DFT results

At the r2SCAN+rVV10 level, YLa4Se7 [Cm] shows a resistivity times mean free path along worst axis of 275 ×10⁻¹⁶ Ω m². At the DFT (r2SCAN) level, CuTiSiAs [P4/nmm] shows a resistivity times mean free path along worst axis of 44.0 ×10⁻¹⁶ Ω m². According to DFT (r2SCAN), SrMg2Pt3 [P6/mmm] has a resistivity times mean free path along worst axis of 17.7 ×10⁻¹⁶ Ω m². According to DFT (r2SCAN), AlFeW [I4mm] has a resistivity times mean free path along worst axis of 24.1 ×10⁻¹⁶ Ω m². At the DFT (r2SCAN) level, Au4LaCa2Sr [R-3m] shows a resistivity times mean free path along worst axis of 15.7 ×10⁻¹⁶ Ω m². According to DFT (r2SCAN), Sn4AlZn3Sr2 [P-4m2] has a resistivity times mean free path along worst axis of 416 ×10⁻¹⁶ Ω m². According to DFT (r2SCAN), Nb4Cr5MnFe2 [Amm2] has a resistivity times mean free path along worst axis of 29.7 ×10⁻¹⁶ Ω m² and a spin polarisation of current of 4 %. At the DFT (r2SCAN) level, LaFeCoP2 [I-4m2] shows a resistivity times mean free path along worst axis of 18.4 ×10⁻¹⁶ Ω m². According to DFT (r2SCAN), CaPt2AuO6 [Cmmm] has a resistivity times mean free path along worst axis of 105 ×10⁻¹⁶ Ω m². According to DFT (r2SCAN), PdFeSc2 [P4/mmm] has a resistivity times mean free path along worst axis of 14.1 ×10⁻¹⁶ Ω m² and a spin polarisation of current of 43 %. At the DFT (r2SCAN) level, Pt7Ru5 [Cm] shows a resistivity times mean free path along worst axis of 12.1 ×10⁻¹⁶ Ω m². At the DFT (r2SCAN) level, Zn5Pr [P6/mmm] shows a resistivity times mean free path along worst axis of 19.2 ×10⁻¹⁶ Ω m².